Computed values

| crystal | space group | case | functional | surface IP [eV] |
|---|---|---|---|---|
| AgO8P3 | C2/m, monoclinic | (110) facet, film 4.1 angstroms in thickness | r2SCAN+D3(BJ)-ATM | 7.1 |
| La2Li2O10Ti3 | I4/mmm, tetragonal | (101) facet, top layer half a layer of O, then La, from the bulk band edges | HSE06 | 6.3 |
| AlO8RuSr4 | Cmmm, orthorhombic | (010) facet, top layer 2 O, then 2 Sr, from the bulk band edges | HSE06 | 4.4 |
| AsO8VY2 | I-4m2, tetragonal | (100) facet, film 7.1 angstroms in thickness | r2SCAN | 7.7 |
| In2Mg2S5 | P-3m1, trigonal | (0001) facet | r2SCAN+rVV10 | 6.0 |
| Au2Ba2Sn | Immm, orthorhombic | (100) facet, film 4.8 angstroms in thickness | HSE06 | 2.7 |
| Fe3Ge2V2 | R3m, rhombohedral | (01-15) facet, top layer V, then Fe and Ge, from the bulk band edges | r2SCAN | 4.4 |
| Al2BaSe4 | P4/nbm, tetragonal | (310) facet, top layer 0.5 Se (out of 2 Se), then half a layer of Ba, 0.5 Se (out of 2 Se), half a layer of Al, 1.5 Se (out of 2 Se), half a layer of Ba, 1.5 Se (out of 2 Se) and 2 Al, from the bulk band edges | r2SCAN+rVV10 | 5.3 |
| Ag2CaLi2P2 | R-3m, rhombohedral | (10-11) facet, film 3.6 angstroms in thickness | MS-B86bl | 2.9 |
| Ba2Cu2O5 | Pna2_1, orthorhombic | (011) facet, top layer Ba, then O, from the bulk band edges | HSE06 | 4.5 |
| FeO6TaTi | P4_2nm, tetragonal | (110) facet, top layer 3 O, then Fe2Ti2Ta2O6, from the bulk band edges | r2SCAN+U | 7.6 |
| N7Si4SrY | P6_3mc, hexagonal | (11-20) facet, top layer N (out of SiN2), then SiN (out of SiN2) and SrYSi2N3, from the bulk band edges | HSE06 | 6.6 |